First-principles data

We ran r2SCAN meta-GGA on NaV2Br2Cl4 (space group Pnn2) and found that its magnetic moment is 5.00 μB/formula unit. When B4NbSr (space group P6/mmm, no. 191) is calculated with DFT (PBE), the total spin moment per formula unit is 0.00 μB. We ran r2SCAN+rVV10 on ScTi (space group Pbcm) and found that its total moment μ_tot is 0.00 μB per formula unit. When LiMgNaSiTe4 (space group Pc, no. 7) is calculated with r2SCAN+rVV10, the total magnetic moment is 0.00 μB per formula unit. When AgP2PtSr2 (space group Pmma, no. 51) is calculated with r2SCAN+rVV10, the total magnetic moment is 0.00 μB per formula unit. When Cl2H4O2V (space group C2/m, no. 12) is calculated with r2SCAN meta-GGA (remark: not the ground state), the total spin moment is 3.00 μB/formula unit. When AsCa2CuTe (space group P63/mmc, no. 194) is calculated with r2SCAN+rVV10, the total magnetic moment is 0.00 μB per formula unit. When Na3O4Pu (space group Fmmm, no. 69) is calculated with DFT (PBEsol) (remark: another spin order may be lower), the magnetic moment is 3.00 μB/formula unit. We ran r2SCANh on Ag16S24Si7Zr (space group P1, no. 1) and found that its net magnetic moment is 0.00 μB/formula unit. When CoCuGeO4 (space group Imma, no. 74) is calculated with r2SCAN+U+rVV10, the net magnetic moment is 0.00 μB per formula unit. We ran r2SCAN+U on Br2Cl6Cs3U (space group C2/m, no. 12) and found that its magnetic moment per formula unit is 1.00 μB. We ran r2SCAN+U+rVV10 on Cl6CrMnTl (space group F-43m, no. 216) and found that its magnetic moment is 8.00 μB/formula unit. We ran r2SCAN meta-GGA on BaCuSi2ThZn (space group P3m1, no. 156) (remark: the magnetic order is undecided) and found that its total magnetic moment per formula unit is 0.27 μB. When Na2O2Zn (space group Pbcn, no. 60) is calculated with r2SCAN meta-GGA, the net magnetic moment is 0.00 μB/formula unit. When AsCsRb2 (space group P63mc, no. 186) is calculated with r2SCAN+rVV10, the total moment μ_tot is 0.00 μB per formula unit. We ran PBE+D3 on Mn2O4Si (space group Pnma, no. 62) (remark: D3 may have made this false; in its own antiferromagnetic order) and found that its magnetic moment per formula unit is 0.00 μB.